First-principles data

Q: What does DFT (r2SCAN) give for InGaTe3 (space group Cm)?
A: The cell volume (Z = 2) is 347.2 Å³.

Q: What does DFT (r2SCAN) give for CeAl2Ge2 (space group P-3m1)?
A: The unit cell volume is 109.1 Å³ and the number of atoms in the cell is 5.

Task: estimate the DFT (r2SCAN) result for Hf2Zr3Cu3 (space group Immm).
Answer: unit-cell volume 297.9 Å³ and number of formula units Z 2

Task: estimate the r²SCAN+rVV10 result for Ba2GaO3F (space group I4mm).
Answer: cell volume V (Z = 2) 214.6 Å³

Q: What does PET-OMat-S (machine-learned potential) give for CsLiCdSe2 (space group I-4m2)?
A: The cell volume is 296.5 Å³ and the number of atoms in the cell is 10.

Q: What does PET-MAD-S 1.6 (machine-learned potential) give for ordered LaAs0.5P0.5 (space group P4/mmm)?
A: The cell volume V (4 atoms) is 112.7 Å³ and the volume per atom is 28.18 Å³.

Q: What does DFT (PBEsol) give for SrMg2Sb2 (space group C2/m)?
A: The volume of the conventional unit cell (10 atoms) is 297.1 Å³ and the volume per atom is 29.71 Å³.

Task: estimate the DFT (r2SCAN) result for SrAg2P2 (space group I4/mmm).
Answer: conventional cell volume (10 atoms) 201.3 Å³

Task: estimate the DFT (PBEsol) result for MgCdHg3Te5 (space group R3m).
Answer: cell volume (hexagonal axes) 1026 Å³ and number of formula units Z 3

Task: estimate the DFT (r2SCAN) result for TaMoCo6 (space group P-6m2).
Answer: unit cell volume 94.08 Å³ and number of atoms in the cell 8

Q: What does DFT-LDA give for Ge2Si (space group I4_1/amd)?
A: The unit cell volume is 256.4 Å³ and the number of atoms in the cell is 12.

Task: estimate the r²SCAN+rVV10 result for Gd8C8Br3 (space group Pmm2).
Answer: cell volume (19 atoms) 375.2 Å³

Q: What does PET-OMat-S (machine-learned potential) give for Nb2V3Al (space group R-3m)?
A: The unit-cell volume (hexagonal axes, 18 atoms) is 277.2 Å³.

Task: estimate the hybrid DFT (HSE06) result for Ru2Ni4AlGe5 (space group I4/mmm).
Answer: volume of the unit cell (24 atoms) 302.6 Å³

Q: What does PET-OMat-S+D3(BJ) (machine-learned potential) give for C5H5NSe3 (space group P-1)?
A: The cell volume (28 atoms) is 365.2 Å³.

Q: What does r²SCAN+rVV10 give for RbIn4Br5 (space group P4)?
A: The unit cell volume (Z = 1) is 315.6 Å³.

Q: What does LDA+SOC give for tantalum(II) oxide (space group R-3m)?
A: The unit-cell volume (hexagonal axes, Z = 3) is 63.22 Å³.

Task: estimate the MS-PBEl result for TaNbRu3 (space group Cmcm).
Answer: cell volume (20 atoms) 310.7 Å³

Task: estimate the DFT (r2SCAN) result for CrB-type YGe.
Answer: cell volume V (8 atoms) 181.8 Å³ and volume per atom 22.73 Å³

Task: estimate the DFT (r2SCAN) result for technetium(V) oxide (space group C2/c).
Answer: unit cell volume 308.0 Å³ and number of formula units Z 4

Q: What does DFT (PBEsol) give for NiPt2Fe (space group P4/mmm)?
A: The cell volume V is 52.79 Å³ and the number of formula units Z is 1.

Task: estimate the DFT (PBEsol) result for Ti2Sb (space group Pnma).
Answer: conventional cell volume (Z = 4) 219.0 Å³

Task: estimate the optB88-vdW result for CaPtPb2O6 (space group Cmmm).
Answer: unit cell volume (Z = 2) 300.8 Å³

Task: estimate the hybrid DFT (HSE06) result for WPtNi (space group P4/nmm).
Answer: unit cell volume 85.14 Å³, number of formula units Z 2 and volume per atom 14.19 Å³

Task: estimate the DFT (r2SCAN) result for TaTiNb4Si4 (space group P4/m).
Answer: unit-cell volume 156.5 Å³ and number of formula units Z 1

Q: What does hybrid DFT (HSE06) give for MgAg2ZrSe4 (space group I-4)?
A: The conventional cell volume (16 atoms) is 443.5 Å³ and the volume per atom is 27.72 Å³.

Task: estimate the DFT (PBEsol) result for CoRuP2 (space group P21/m).
Answer: volume of the conventional unit cell 98.43 Å³ and number of atoms in the cell 8

Q: What does vdW-DF3-opt2 give for HfTi3SiC2 (space group Cmcm)?
A: The unit cell volume (Z = 4) is 371.7 Å³.

Q: What does DFT (PBEsol) give for LiCu2Si (space group Fm-3m)?
A: The unit-cell volume (16 atoms) is 183.3 Å³.

Q: What does DFT (PBE) give for NaInF4 (space group R-3m)?
A: The cell volume V (hexagonal axes) is 244.9 Å³ and the number of formula units Z is 3.

Q: What does MS2 give for alpha-quartz SiO2 (space group P3121)?
A: The cell volume is 115.2 Å³ and the number of formula units Z is 3.

Task: estimate the rev-vdW-DF2 result for Li2GeCl4 (space group I4/mmm).
Answer: unit-cell volume (14 atoms) 351.0 Å³